Simulation summary

formula  space group  functional  remark  result  experimental value
barium titanium sulfide (BaTiS4)  C2/c  r2SCAN and r2SCAN+rVV10  -  electronic permittivity 5.48; ionic permittivity 5.41; refractive index 2.34; birefringence 0.268; reflectance below the gap 0.161; electronic polarisability 23.5 Å³ per formula unit  -
Li(NH3)I  Cmc21  HSE06 hybrid DFT  -  electronic permittivity 2.76; refractive index 1.66; birefringence 0.051; reflectance below the gap 0.062; electronic polarisability 8.35 Å³ per formula unit  -
MnSSe4Zn4  Imm2  r2SCAN and PBEsol+U  -  electronic permittivity 6.91; ionic permittivity 3.00; refractive index 2.63; birefringence 0.029; reflectance below the gap 0.202; electronic polarisability 35.6 Å³ per formula unit  -
BCoH2O6P  P3_121  HSE06 hybrid DFT  -  electronic permittivity 2.71; refractive index 1.65; birefringence 0.035; reflectance below the gap 0.059; electronic polarisability 8.85 Å³ per formula unit  -
BiAlTeO6  P-31c  r2SCAN meta-GGA  -  electronic permittivity 4.43; ionic permittivity 18.2; refractive index 2.11; birefringence 0.034; reflectance below the gap 0.127; electronic polarisability 14.3 Å³ per formula unit  -
barium aluminum oxide (BaAl2O4)  Ama2  HSE06 hybrid DFT  -  electronic permittivity 2.78; refractive index 1.67; birefringence 0.014; reflectance below the gap 0.063; electronic polarisability 9.25 Å³ per formula unit  BaAl2O4 (P63): refractive index 1.683 (at 589 nm)
O24P6SrZr4  R-3  r2SCAN meta-GGA  -  electronic permittivity 2.87; ionic permittivity 8.01; refractive index 1.69; birefringence 0.009; reflectance below the gap 0.066; electronic polarisability 47.4 Å³ per formula unit  -
rubidium manganese oxide (RbMnO2)  P-1  HSE06 hybrid DFT  -  electronic permittivity 3.28; refractive index 1.81; birefringence 0.375; reflectance below the gap 0.083; electronic polarisability 7.09 Å³ per formula unit  -
sarcopside-type Co3(PO4)2  P21/c  HSE06 hybrid DFT  -  electronic permittivity 3.08; refractive index 1.75; birefringence 0.086; reflectance below the gap 0.075; electronic polarisability 14.2 Å³ per formula unit  -
BeMgO4Si  Pnma  r2SCAN meta-GGA  -  electronic permittivity 2.80; lowest optical vibration at Γ 37 cm⁻¹; highest vibration at Γ, with the longitudinal shift 1149 cm⁻¹  -
Ag3P6Si3Sn2  I-43m  r2SCAN meta-GGA  -  electronic permittivity 20.5; ionic permittivity 3.27; refractive index 4.53; birefringence 0.000; reflectance below the gap 0.408; electronic polarisability 58.3 Å³ per formula unit  -
barium gallium oxide (Ba3Ga4O9)  P-1  HSE06 hybrid DFT  -  electronic permittivity 3.08; refractive index 1.76; birefringence 0.017; reflectance below the gap 0.075; electronic polarisability 26.2 Å³ per formula unit  -
CrPTe  P2_13  r2SCAN and PBEsol+U  -  electronic permittivity 20.2; ionic permittivity 0.62; refractive index 4.49; birefringence 0.000; reflectance below the gap 0.404; electronic polarisability 12.6 Å³ per formula unit  -
Zn2VN3  Cmc21  HSE06 hybrid DFT  -  electronic permittivity 7.09; refractive index 2.66; birefringence 0.116; reflectance below the gap 0.206; electronic polarisability 11.0 Å³ per formula unit  -
Li2O6SnTe  Pnn2  HSE06 hybrid DFT  -  electronic permittivity 3.41; refractive index 1.85; birefringence 0.122; reflectance below the gap 0.088; electronic polarisability 11.6 Å³ per formula unit  -
Sr3Ga2O6  I4/mmm  r2SCAN meta-GGA  -  electronic permittivity 3.80; ionic permittivity 11.5; refractive index 1.95; birefringence 0.079; reflectance below the gap 0.103; electronic polarisability 17.2 Å³ per formula unit  -
lanthanum yttrium oxide (LaY3O6)  Ia-3  HSE06 hybrid DFT  -  electronic permittivity 3.60; refractive index 1.90; birefringence 0.000; reflectance below the gap 0.096; electronic polarisability 17.5 Å³ per formula unit  -
low-temperature tetragonal (LTT) Nd2NiO4  -  r2SCAN+U and HSE06  -  electronic permittivity 4.48; ionic permittivity 13.8; refractive index 2.12; birefringence 0.067; reflectance below the gap 0.128; electronic polarisability 11.8 Å³ per formula unit  -
tantalum oxide (Ta2O5)  C2  r2SCAN meta-GGA  has imaginary modes  electronic permittivity 5.49; refractive index 2.34; birefringence 0.340; reflectance below the gap 0.161; electronic polarisability 11.2 Å³ per formula unit; highest polar longitudinal frequency 831 cm-1  Ta2O5 (phase not stated): electronic permittivity 4.84 (from refractive index squared), refractive index 2.28 (at 400 nm)
barium gadolinium oxide (Ba3Gd4O9)  R3  r2SCAN and HSE06  -  electronic permittivity 3.76; refractive index 1.94; birefringence 0.016; reflectance below the gap 0.102; electronic polarisability 32.4 Å³ per formula unit; highest polar longitudinal frequency 644 cm-1  -
rubidium neodymium tungsten oxide (RbNdW2O8)  C2/c  HSE06 hybrid DFT  -  electronic permittivity 3.83; refractive index 1.96; birefringence 0.041; reflectance below the gap 0.105; electronic polarisability 19.5 Å³ per formula unit  -
potassium gold tin sulfide (K2Au2SnS4)  P-1  r2SCAN and r2SCAN+rVV10  -  electronic permittivity 4.71; ionic permittivity 4.05; refractive index 2.17; birefringence 0.213; reflectance below the gap 0.136; electronic polarisability 31.4 Å³ per formula unit  -
Mn5VO8  C2/m  HSE06 hybrid DFT  -  electronic permittivity 4.65; refractive index 2.16; birefringence 0.033; reflectance below the gap 0.134; electronic polarisability 21.2 Å³ per formula unit  -
LaB5O9  P21/c  HSE06 hybrid DFT  -  electronic permittivity 2.89; refractive index 1.70; birefringence 0.027; reflectance below the gap 0.067; electronic polarisability 13.8 Å³ per formula unit  -
silver mercury zinc chloride (Ag2HgZnCl4)  I-42m  r2SCAN meta-GGA  -  electronic permittivity 3.65; lowest optical vibration at Γ -33 cm⁻¹; highest vibration at Γ, with the longitudinal shift 300 cm⁻¹  -
Ca2GeO4  Cmc21  r2SCAN0  -  electronic permittivity 3.41; lowest optical vibration at Γ 43 cm⁻¹; highest vibration at Γ, with the longitudinal shift 794 cm⁻¹  -
barium titanium fluoride (BaTi2F10)  C2/c  r2SCAN meta-GGA  -  electronic permittivity 2.62; ionic permittivity 7.88; refractive index 1.62; birefringence 0.018; reflectance below the gap 0.056; electronic polarisability 14.9 Å³ per formula unit  -
calcium uranium oxide (Ca3UO6)  P2_1/c  HSE06 hybrid DFT  -  electronic permittivity 3.63; refractive index 1.91; birefringence 0.033; reflectance below the gap 0.097; electronic polarisability 15.8 Å³ per formula unit  -
barium dysprosium palladium oxide (BaDy2PdO5)  P4/mbm  HSE06 hybrid DFT  -  electronic permittivity 4.68; refractive index 2.16; birefringence 0.105; reflectance below the gap 0.135; electronic polarisability 16.3 Å³ per formula unit  -
CuO5S2  C2/c  r2SCAN+rVV10 and HSE06  -  electronic permittivity 3.15; ionic permittivity 2.74; refractive index 1.77; birefringence 0.187; reflectance below the gap 0.078; electronic polarisability 10.7 Å³ per formula unit  -
GeSi3  P-4m2  r2SCAN meta-GGA  a coarse k-mesh leaves it low  electronic permittivity 11.9  -
sodium titanium oxide (Na2TiO3)  C2/c  HSE06 hybrid DFT  -  electronic permittivity 2.91; refractive index 1.71; birefringence 0.223; reflectance below the gap 0.068; electronic polarisability 7.38 Å³ per formula unit  -